Computed values

## ordered Zr<sub>0.75</sub>Ti<sub>0.25</sub>Se<sub>2</sub> (Cmmm)
HSE06 results
cell volume V (24 atoms): 612.0 Å³

## Fe<sub>4</sub>GeC<sub>12</sub>O<sub>12</sub>S<sub>4</sub> (P-1)
r²SCAN+rVV10 results
cell volume (66 atoms): 1066 Å³
volume per atom: 16.15 Å³

## SnBi<sub>2</sub>MgO<sub>6</sub> (R3)
AM05 results
conventional cell volume (hexagonal axes): 408.7 Å³
number of formula units Z: 3
volume per atom: 13.62 Å³

## C40 CrSi2 (P6222)
r2SCAN results
unit-cell volume (9 atoms): 104.2 Å³

## Cu3Ga (Fm-3m)
PET-MAD-S 1.6 (machine-learned potential) results
cell volume: 194.1 Å³
number of atoms in the cell: 16

## zinc-blende GaSb (F-43m)
PBE+D3 results
unit-cell volume (Z = 4): 234.8 Å³
volume per atom: 29.35 Å³

## Hf<sub>2</sub>Se<sub>3</sub>S<sub>3</sub> (Pm)
PET-MAD-S 1.6+D3(BJ) (machine-learned potential) results
cell volume V: 175.3 Å³
number of formula units Z: 1

## L12 TiPd3 (Pm-3m)
WC results
cell volume V: 57.98 Å³
number of atoms in the cell: 4
volume per atom: 14.49 Å³

## MgBr<sub>2</sub>·6H<sub>2</sub>O (C2/m)
r²SCAN+rVV10 results
cell volume V (42 atoms): 445.2 Å³

## AuCa<sub>2</sub>O<sub>2</sub>I (R-3m)
r2SCAN results
unit cell volume (hexagonal axes): 388.5 Å³
number of formula units Z: 3

## ordered SrSe<sub>0.5</sub>S<sub>0.5</sub> (P4/mmm)
PBE results
unit cell volume: 118.4 Å³
number of atoms in the cell: 4

## antiperovskite Mn4N (Pm-3m)
r2SCAN results
unit cell volume (5 atoms): 62.70 Å³

## MgCaLi<sub>2</sub>Br<sub>4</sub>Cl<sub>2</sub> (P1)
r2SCAN results
cell volume (10 atoms): 247.7 Å³

## CoLa<sub>2</sub>SrO<sub>6</sub> (C2/m)
r²SCAN+U results
unit cell volume (Z = 4): 575.2 Å³

## In<sub>2</sub>Rh<sub>4</sub>V<sub>3</sub>Nb (Amm2)
HSE06 results
volume of the conventional unit cell: 303.5 Å³
number of formula units Z: 2

## Al<sub>5</sub>GaP<sub>4</sub>Sb<sub>2</sub> (Cm)
PBEsol results
conventional cell volume (Z = 2): 554.8 Å³

## Pd<sub>6</sub>Ca<sub>2</sub>Sb (R-3m)
r2SCAN results
unit cell volume (hexagonal axes, Z = 6): 1032 Å³
volume per atom: 19.11 Å³

## Zr<sub>2</sub>Ag (I4/mmm)
EAM (force field) results
remark: doubtful: it relaxed to a cell whose proportions differ from the given one's by over 8%
unit cell volume: 128.4 Å³
number of atoms in the cell: 6

## Mg3SbN (Pm-3m)
r2SCAN results
unit cell volume (Z = 1): 82.40 Å³

## CaLaNi4As4 (P4/mmm)
HSE06 results
volume of the conventional unit cell: 165.8 Å³
number of atoms in the cell: 10

## In<sub>8</sub>Cu<sub>7</sub>TlS<sub>16</sub> (I-4)
r²SCANh results
unit-cell volume (Z = 2): 1421 Å³

## YLaO<sub>3</sub> (P3m1)
PBE results
unit cell volume: 76.11 Å³
number of formula units Z: 1
volume per atom: 15.22 Å³

## Co<sub>3</sub>C<sub>2</sub>O<sub>10</sub>Se<sub>2</sub> (C2/m)
r²SCAN+U results
cell volume: 418.2 Å³
number of atoms in the cell: 34

## Mg2Y3Al (P-3m1)
PBEsol results
cell volume (6 atoms): 150.0 Å³

## Sr<sub>3</sub>RaCl<sub>8</sub> (I4/mmm)
r²SCAN+rVV10 results
cell volume V: 712.6 Å³
number of atoms in the cell: 24

## AgNb<sub>5</sub> (Cmmm)
MACE-MPA-0 (machine-learned potential) results
unit cell volume: 216.8 Å³
number of formula units Z: 2
volume per atom: 18.06 Å³

## AgBaAs (P6<sub>3</sub>/mmc)
CHGNet 0.3.0 (machine-learned potential) results
cell volume (Z = 2): 171.8 Å³

## Ti3B8O6N8 (P-3)
r²SCANh results
volume of the unit cell: 260.5 Å³
number of atoms in the cell: 25
volume per atom: 10.42 Å³

## NbCuKN<sub>2</sub> (P-4m2)
PET-MAD-S 1.6 (machine-learned potential) results
unit-cell volume: 85.56 Å³
number of formula units Z: 1
volume per atom: 17.11 Å³

## SnCuNi (P3m1)
SevenNet-0 (machine-learned potential) results
volume of the conventional unit cell: 102.2 Å³
number of atoms in the cell: 6

## Ir<sub>2</sub>WMg (P4/mmm)
r2SCAN results
volume of the conventional unit cell (Z = 1): 59.88 Å³
volume per atom: 14.97 Å³

## GaNaS<sub>2</sub> (I-42d)
r2SCAN results
unit cell volume (16 atoms): 364.1 Å³
volume per atom: 22.76 Å³